Formula, Symmetry, System, Functional, Remark, Result
L10 NiCu, -, -, r2SCAN+DMFT at 600 K with a fixed double counting, -, "spectral weight on magnetic ions normalised to the total at the poorer edge of the DMFT energy gap, assigned 0 if there is no gap or a broad band sets it 0.00 %"
BeMg3S2Se2, R3m, -, DD-r2SCANH, -, calculated direct band gap 4.735 eV
Cu4SnP10, R3m, -, r²SCAN, -, average Cu Bader charge 0.24 e; average Sn Bader charge 0.70 e; average P Bader charge -0.17 e
BaMgAgAs2, I-4m2, -, r²SCAN, -, modulus of rigidity 21.6 GPa; Young modulus 56.6 GPa; Poisson's ratio 0.31; ρ_calc 5.69 g cm⁻³; bulk modulus 48.1 GPa; universal anisotropic index 0.98
FeRu4Ga3, P4/mmm, -, r²SCAN, -, heat of formation -0.25 eV atom⁻¹
Fr2LiDyI6, Fm-3m, -, r2SCAN+rVV10, -, average electron effective mass 1.10 m_0
Co2PtCu, Pmmm, -, HSE, -, magnetic moment per atom 1.10 μB/atom
Cu6AgIn, P-6m2, -, r²SCAN, -, heat of formation 0.04 eV atom⁻¹
Ta2W3Mo3, Pmm2, "Nb substituting for Mo (next to 4 Mo, 2 Ta and 2 W), 1 in 12", HSE, -, substitution energy E_sub -0.05 eV
TlSrVO4, P212121, -, r²SCAN, -, isochoric specific heat capacity (298 K) 0.344 kJ/(kg K)
CaBiF5, P21/c, -, r²SCAN, -, "bandgap (r2SCAN, SOC not included) 5.09 eV"
Sr2MnOS3, P21, -, r²SCAN, -, calculated Eg^dir 2.41 eV
C13H17ClN2O, P-1, -, r2SCAN+rVV10, -, band gap pressure coefficient -44.2 meV/GPa; calculated band-gap deformation potential dE_g/d ln V 0.56 eV; calculated volume deformation potential of the minimum direct band gap 0.59 eV; bulk modulus 12.7 GPa
LaGaOSe2, Pca21, -, r²SCAN, -, ρ_calc 5.76 g cm⁻³; decomposition energy (negative if stable) -12 meV atom⁻¹; atomisation energy per atom 4.99 eV atom⁻¹
Mn17S18, R-3m, -, r²SCAN, -, elastic constant C11 118 GPa; elastic constant C12 57.4 GPa; elastic constant C13 40.4 GPa; elastic constant C33 147 GPa; elastic constant C44 17.0 GPa; elastic constant C14 -6.8 GPa
Co7Sb2O12, C2, -, r2SCAN+U, -, energy above the hull (EAH) 0.0 meV atom⁻¹; ρ_calc 5.89 g cm⁻³; ΔHf (incl. SOC) -1.427 eV atom⁻¹
NbFeSi, Cmcm, -, r²SCAN, -, DOS at the Fermi level 0.47 per eV per atom
orthorhombic LaInO3(110)/monoclinic AlGa3N4(010) [wurtzite (11-20)] interface, -, -, r2SCAN+rVV10, -, work of separation per unit area 2.15 J m⁻²; shortest distance across the interface 1.76 angstrom; dipole-induced potential shift at the interface -1.59 eV
stannite Cu2ZnSiTe4, I-42m, "Zn-on-Cu antisite defect, at the defect's most favorable μ limit", r2SCAN+rVV10 with HSE06 band edges, further charges may be stable, E_form (EF at midgap) 0.65 eV
PtGeAs, P21/c, -, r²SCAN, -, average Pt Bader charge -0.60 e; average Ge Bader charge 0.60 e; average As Bader charge 0.00 e
LaRhIrSb2, P4/nmm, -, r²SCAN, -, minimum Ir–Sb interatomic distance 2.61 angstrom; minimum Rh–Sb interatomic distance 2.66 angstrom; minimum La–Rh interatomic distance 3.46 angstrom
Au2CuAl, Cmmm, -, HSE, doubtful: it includes the strain energy of another functional's geometry, heat of formation -0.28 eV atom⁻¹
LaNiCu2, P63/mmc, "Y-on-La substitution, doped with 12.5% yttrium", optPBE-vdW, -, density of states N(E) averaged over approximately EF ± 0.4 eV 0.733 states/eV per atom
CoCrTeO6, P21212, -, r2SCAN+U+rVV10, -, exfoliation energy 30.2 meV/Å²; exfoliation energy per unit area without the van der Waals term 11.82 meV/Å²
Bi2O2Te, I4/mmm, -, DFT-LDA, -, density of states N(E) averaged over approximately EF ± 0.4 eV 0.083 states/eV per atom
Zr4CoAl, I422, -, r²SCAN, -, calculated Eg 0.00 eV
Rb6NpO6, R-3, -, r²SCAN, -, minimum Np–O interatomic distance 2.10 angstrom; minimum Rb–O interatomic distance 2.73 angstrom
Pr2MgPdO6, P21/c, -, r²SCAN, -, EFG tensor eigenvalue Vzz for Mg -0.182 ×10²¹ V/m²; EFG asymmetry parameter η at the Mg site 0.35; unsigned quadrupole coupling constant (QCC) of Mg 0.876 MHz; highest pure quadrupole resonance frequency of magnesium 0.257 MHz
Ca2Zn15Ga2, R-3m, dilute La impurity, r²SCAN, it replaces Ca, solution enthalpy at the solid solubility limit 0.09 eV; volume change of the host lattice 4.8 Å³ per solute atom
Fe4Co3Pd, I41/amd, -, EAM (force field), -, Voigt–Reuss–Hill shear modulus 65.09 GPa; Hill Young's modulus EH 174.8 GPa; c11 217.7 GPa; c12 165.9 GPa; c13 169.4 GPa; c33 226.9 GPa
NaH2S2O4, C2, "Se-on-O substitution (site 3 of 4), doped with 6.25% selenium", GGA-PBEsol, doubtful: the cell isn't fully relaxed, calculated widest DOS gap near the Fermi level EF 3.014 eV; calculated highest occupied to lowest unoccupied eigenvalue gap 3.014 eV
InGa2Al2P5, I-4m2, on the lattice of InGa2Al2As5, GGA-PBEsol, -, lowest ω_opt(Γ) (< 0 if imaginary) 68.23 cm-1